Q: What does hybrid DFT (HSE06) give for Ni5Cu (P-6m2) (remark: other calculations of this phase find no net moment)?
A: The magnetic moment is 4.39 μB per formula unit.

Q: What does DFT (r2SCAN) give for CsLiSe2Zn (I-4m2, No. 119)?
A: The magnetic moment is 0.00 μB per formula unit.

Q: What does DFT (r2SCAN) give for rock-salt CaS (Fm-3m)?
A: The magnetic moment is 0.00 μB per formula unit.

Q: What does r2SCAN+rVV10 give for BeBr3Na (C2/c, No. 15)?
A: The magnetic moment is 0.00 μB per formula unit.

Q: What does DFT (r2SCAN) give for TiVSe4 (P2/m) (remark: the magnetic order is undecided)?
A: The magnetic moment is 1.23 μB per formula unit.

Task: estimate the r2SCAN+U result for molybdenum trifluoride (MoF3) (R32, No. 155).
Answer: magnetic moment 0.00 μB per formula unit

Task: estimate the DFT (r2SCAN) result for Mn7Sn (Fm-3m, No. 225) (remark: another spin order may be lower).
Answer: magnetic moment 26.95 μB per formula unit

Task: estimate the HSEsol result for Na2Se2 (P63/mmc).
Answer: magnetic moment 0.00 μB per formula unit

Task: estimate the DFT (r2SCAN) result for Cr2OsC (R-3m).
Answer: magnetic moment 0.00 μB per formula unit

Task: estimate the rev-vdW-DF2 result for BaGeIrO6 (P312, No. 149) (remark: not the ground state).
Answer: magnetic moment 2.07 μB per formula unit

Task: estimate the HSE06+D3 result for FSSbSeSn (C2/m, No. 12).
Answer: magnetic moment 0.00 μB per formula unit

Q: What does DFT (r2SCAN) give for lead(II) selenide (PbSe) (I4/m, No. 87)?
A: The magnetic moment is 0.00 μB per formula unit.

Task: estimate the DFT (r2SCAN) result for LuRh2Y (Fm-3m, No. 225).
Answer: magnetic moment 0.00 μB per formula unit

Q: What does DFT (r2SCAN) give for Ca4ClIIr2La (I4/mcm, No. 140)?
A: The magnetic moment is 0.00 μB per formula unit.

Task: estimate the r2SCAN+U result for AlAsFe6O20Ti4 (C2, No. 5).
Answer: magnetic moment 0.00 μB per formula unit

Task: estimate the DFT (r2SCAN) result for Ir3MgRu2 (P4/mmm, No. 123).
Answer: magnetic moment 0.00 μB per formula unit

Task: estimate the rev-vdW-DF2 result for C14H6N6Se (P-1, No. 2).
Answer: magnetic moment 0.00 μB per formula unit

Task: estimate the r2SCAN+rVV10 result for AgCsSiTe3 (P2_13, No. 198).
Answer: magnetic moment 0.00 μB per formula unit

Task: estimate the HSE06+D3 result for AuBiO3 (Pnma, No. 62).
Answer: magnetic moment 0.00 μB per formula unit

Task: estimate the DFT-PBEsol result for K3Mo2OBr10 (I4/mmm) (remark: another spin order may be lower).
Answer: magnetic moment 3.00 μB per formula unit

Q: What does DFT-PBE give for GeMgNa2 (Cmcm, No. 63)?
A: The magnetic moment is 0.00 μB per formula unit.

Task: estimate the DFT (r2SCAN) result for BRe3 (Pnma, No. 62).
Answer: magnetic moment 0.00 μB per formula unit

Q: What does PBE+U give for AlEu2NaP3 (C2/m, No. 12)?
A: The magnetic moment is 14.0 μB per formula unit.

Q: What does DFT-PBE give for Nb6Cr3Ni3C2 (Imm2)?
A: The magnetic moment is 0.00 μB per formula unit.

Task: estimate the DFT (r2SCAN) result for Ba2Sn3Ge3 (P-6m2).
Answer: magnetic moment 0.00 μB per formula unit

Q: What does DFT (LDA) give for AgCo2Cu2 (R3m, No. 160) (remark: another spin order may be lower)?
A: The magnetic moment is 3.37 μB per formula unit.

Q: What does DFT (r2SCAN) give for GeO8TiZr2 (I-42m, No. 121)?
A: The magnetic moment is 0.00 μB per formula unit.

Task: estimate the r2SCAN+rVV10 result for silver antimony sulfide (AgSbS2) (R-3m, No. 166).
Answer: magnetic moment 0.00 μB per formula unit

Q: What does DFT (r2SCAN) give for AsC2GeMn4 (P-6m2, No. 187) (remark: other calculations of this phase find no net moment)?
A: The magnetic moment is 9.20 μB per formula unit.

Task: estimate the r2SCAN+rVV10 result for Cu2I4OZr (Immm, No. 71).
Answer: magnetic moment 0.00 μB per formula unit

Q: What does DFT (r2SCAN) give for MnFeCo2 (Fm-3m)?
A: The magnetic moment is 9.09 μB per formula unit.

Task: estimate the DFT (r2SCAN) result for InMgSc (P-62m, No. 189).
Answer: magnetic moment 0.00 μB per formula unit